Calculated properties

We ran DFT-r2SCAN on La2RhAl7 (No. 115) and found that its colour CIELAB (L*) is 82, its colour CIELAB (a*) is -2, its colour CIELAB (b*) is 7 and its colour CIELAB (C*) is 8. We ran DFT-r2SCAN on Li2PdAl (No. 216) and found that its colour CIELAB (L*) is 93, its colour CIELAB (a*) is -3, its colour CIELAB (b*) is 11 and its colour CIELAB (C*) is 11.